Calculated properties

r2SCAN run on orthorhombic In3Sc4Si (Pmm2) finished: average Sc Bader charge = 1.47 e, average In Bader charge = -1.39 e, average Si Bader charge = -1.71 e
r2SCAN run on orthorhombic ZnCa2BaO4 (Cmcm) finished: average Ba Bader charge = 1.51 e, average Ca Bader charge = 1.54 e, average Zn Bader charge = 1.16 e, average O Bader charge = -1.44 e
r2SCAN run on Dy3Ga2 (I4/mcm) finished: average Dy Bader charge = 1.30 e, average Ga Bader charge = -1.95 e
r2SCAN run on monoclinic CdMgP2O7 (C2) finished: average Mg Bader charge = 1.79 e, average Cd Bader charge = 1.44 e, average P Bader charge = 3.89 e, average O Bader charge = -1.57 e
r2SCAN run on tetragonal GaCu4Sr2Ge3 (P-4m2) finished: average Sr Bader charge = 1.37 e, average Cu Bader charge = -0.29 e, average Ga Bader charge = -0.02 e, average Ge Bader charge = -0.52 e
r2SCAN run on monoclinic Ru2La2Si (C2/c) finished: average La Bader charge = 1.22 e, average Ru Bader charge = -1.18 e, average Si Bader charge = -0.08 e
r2SCAN run on tetragonal SnZn4Ni15 (P4/mmm) finished: average Ni Bader charge = -0.12 e, average Zn Bader charge = 0.32 e, average Sn Bader charge = 0.60 e
r2SCAN run on LaMnAl11 (C2/m) finished: average La Bader charge = 1.29 e, average Mn Bader charge = -1.09 e, average Al Bader charge = -0.02 e
r2SCAN run on tetragonal NbHf (P4/nmm) finished: average Hf Bader charge = 0.37 e, average Nb Bader charge = -0.37 e
r2SCAN+U+rVV10 run on monoclinic Ti2KCl7 (P21/m) finished: average K Bader charge = 0.91 e, average Ti Bader charge = 1.90 e, average Cl Bader charge = -0.67 e
r2SCAN run on monoclinic Cu2Pd7 (C2/m) finished: average Pd Bader charge = -0.08 e, average Cu Bader charge = 0.28 e
r2SCAN run on YAl4 (Imma) finished: average Y Bader charge = 1.39 e, average Al Bader charge = -0.35 e
r2SCAN run on orthorhombic Au2PtMg6 (Immm) finished: average Mg Bader charge = 1.50 e, average Pt Bader charge = -3.37 e, average Au Bader charge = -2.81 e
r2SCAN run on orthorhombic BiRh6Mg5 (Cmmm) finished: average Mg Bader charge = 1.59 e, average Rh Bader charge = -1.38 e, average Bi Bader charge = 0.33 e
r2SCAN run on Ti3CoAl2C (Fd-3m) finished: average Ti Bader charge = 1.37 e, average Co Bader charge = -3.48 e, average Al Bader charge = 0.78 e, average C Bader charge = -2.20 e
r2SCAN+U run on rhombohedral WMnCa2O6 (R3) finished: average Ca Bader charge = 1.61 e, average Mn Bader charge = 1.57 e, average W Bader charge = 3.17 e, average O Bader charge = -1.33 e
r2SCAN run on Mn3Al (Pmmm) finished: average Mn Bader charge = -0.15 e, average Al Bader charge = 0.44 e
r2SCAN run on cubic PaRhSr2O6 (Fm-3m) finished: average Sr Bader charge = 1.65 e, average Rh Bader charge = 1.42 e, average Pa Bader charge = 2.81 e, average O Bader charge = -1.26 e
r2SCAN run on orthorhombic AlInLa (Immm) finished: average La Bader charge = 1.42 e, average In Bader charge = -1.43 e, average Al Bader charge = 0.01 e
r2SCAN run on cubic NpB6 (Pm-3m) finished: average Np Bader charge = 1.75 e, average B Bader charge = -0.29 e
r2SCAN run on epsilon-TiH2 (I4/mmm) finished: average Ti Bader charge = 1.49 e, average H Bader charge = -0.74 e
r2SCAN+rVV10 run on monoclinic Ga2GeBr8 (C2/m) finished: average Ga Bader charge = 1.40 e, average Ge Bader charge = 1.01 e, average Br Bader charge = -0.48 e
r2SCAN+U run on AgNiF3 (Cmcm) finished: average Ag Bader charge = 0.80 e, average Ni Bader charge = 1.48 e, average F Bader charge = -0.76 e
r2SCAN run on trigonal Ga2Zn2Au4Sc3 (P-3m1) finished: average Sc Bader charge = 1.65 e, average Au Bader charge = -1.40 e, average Zn Bader charge = 0.29 e, average Ga Bader charge = 0.05 e
r2SCAN run on trigonal Zn2Pt2MgSr (P-3m1) finished: average Sr Bader charge = 1.42 e, average Mg Bader charge = 1.60 e, average Pt Bader charge = -1.63 e, average Zn Bader charge = 0.12 e
r2SCAN run on tetragonal Ga4Pd3NiLa2 (P-4m2) finished: average La Bader charge = 1.59 e, average Ni Bader charge = -0.50 e, average Pd Bader charge = -1.02 e, average Ga Bader charge = 0.09 e
r2SCAN+U run on triclinic VMgSiO5 (P1) finished: average Mg Bader charge = 1.78 e, average V Bader charge = 2.24 e, average Si Bader charge = 3.31 e, average O Bader charge = -1.47 e
r2SCAN run on orthorhombic ZnFe14Mn (Cmmm) finished: average Mn Bader charge = 0.26 e, average Fe Bader charge = -0.01 e, average Zn Bader charge = -0.13 e
r2SCAN+rVV10 run on tetragonal Rb2SeBr4Cl2 (I4/mmm) finished: average Rb Bader charge = 0.87 e, average Se Bader charge = 1.00 e, average Br Bader charge = -0.43 e, average Cl Bader charge = -0.52 e
r2SCAN run on YZr4N4 (I4/m) finished: average Y Bader charge = 1.48 e, average Zr Bader charge = 1.63 e, average N Bader charge = -1.99 e
r2SCAN+rVV10 run on monoclinic Y6Si2TeSe3 (C2/m) finished: average Y Bader charge = 1.72 e, average Si Bader charge = -2.16 e, average Te Bader charge = -1.44 e, average Se Bader charge = -1.53 e
r2SCAN run on V4Cr (R-3m) finished: average V Bader charge = 0.19 e, average Cr Bader charge = -0.75 e